When zincblende CSn is calculated with MS0, the conventional cell volume (Z = 4) is 129.8 Å³. When CuNb<sub>2</sub>Si<sub>2</sub> (#71) is calculated with r2SCAN+rVV10, the unit cell volume (10 atoms) is 144.1 Å³. When BaAs2O6 (C2/c) is calculated with DFT (r2SCAN), the volume of the conventional unit cell (36 atoms) is 513.4 Å³. We ran DFT (r2SCAN) on CaF<sub>6</sub>Mn<sub>2</sub> (#162) and found that its unit-cell volume is 125.0 Å³ and its number of atoms in the cell is 9. When AsBa<sub>2</sub>SbZn (#36) is calculated with DFT (PBEsol), the conventional cell volume (Z = 4) is 644.9 Å³. When AlGa<sub>3</sub>NP<sub>2</sub>Sb (#25) is calculated with DFT (PBEsol), the cell volume is 150.3 Å³ and the number of atoms in the cell is 8. When AsTiY (#129) is calculated with DFT (r2SCAN), the unit cell volume (Z = 2) is 121.1 Å³ and the volume per atom is 20.18 Å³. We ran WC on ZrAuGa (F-43m) and found that its cell volume (Z = 4) is 241.9 Å³. We ran r2SCAN+rVV10 on C<sub>9</sub>H<sub>10</sub>N<sub>2</sub>O<sub>4</sub>S (#4) and found that its volume of the unit cell (Z = 2) is 486.2 Å³ and its volume per atom is 9.350 Å³. When Ga<sub>2</sub>PSb (#156) is calculated with DFT (LDA), the conventional cell volume is 95.31 Å³ and the number of formula units Z is 1. When Se<sub>4</sub>TaW (#6) is calculated with r2SCAN+rVV10, the conventional cell volume (Z = 2) is 256.1 Å³. When BCaPt<sub>2</sub>Rh (#123) is calculated with DFT (r2SCAN), the cell volume is 75.65 Å³ and the number of formula units Z is 1. We ran DFT (PBEsol) on B<sub>7</sub>Bi<sub>3</sub>P<sub>2</sub>Sb<sub>2</sub> (#160) and found that its cell volume (hexagonal axes) is 712.5 Å³ and its number of atoms in the cell is 42. When NTi is calculated with DFT (PBE), the volume of the unit cell is 76.64 Å³ and the number of atoms in the cell is 8. When Cl<sub>6</sub>InKTl<sub>2</sub> (#148) is calculated with r2SCAN+rVV10, the cell volume V (hexagonal axes, 30 atoms) is 893.7 Å³. When CeSbSe (#129) is calculated with r2SCAN+rVV10, the unit cell volume (Z = 2) is 161.9 Å³. We ran DFT (r2SCAN) on Ag<sub>2</sub>Mg<sub>2</sub>O<sub>3</sub> (#166) and found that its unit cell volume (hexagonal axes) is 237.7 Å³ and its number of atoms in the cell is 21. When MnNV<sub>3</sub> (#221) is calculated with DFT (r2SCAN), the conventional cell volume is 60.95 Å³ and the number of atoms in the cell is 5. We ran PET-MAD-S 1.6 (machine-learned potential) on CsH<sub>2</sub>NaPd (#107) and found that its unit cell volume (10 atoms) is 222.6 Å³ and its volume per atom is 22.26 Å³. We ran PET-MAD-S 1.6 (machine-learned potential) on TiTaWPt (F-43m) and found that its unit-cell volume (16 atoms) is 256.4 Å³ and its volume per atom is 16.02 Å³. When Br<sub>4</sub>PtTl<sub>2</sub> (#123) is calculated with hybrid DFT (HSE06), the cell volume (7 atoms) is 253.6 Å³ and the volume per atom is 36.22 Å³. When CdInPSe (#160) is calculated with MACE-MPA-0 (machine-learned potential), the conventional cell volume (hexagonal axes, Z = 3) is 335.0 Å³. When Hf2Sn2S5O3 (Cm) is calculated with SevenNet-l3i5 (machine-learned potential), the conventional cell volume (24 atoms) is 458.8 Å³. We ran SevenNet-l3i5 (machine-learned potential) on Ge<sub>2</sub>HfO<sub>8</sub>Zr (#111) and found that its cell volume is 132.0 Å³, its number of formula units Z is 1 and its volume per atom is 11.00 Å³.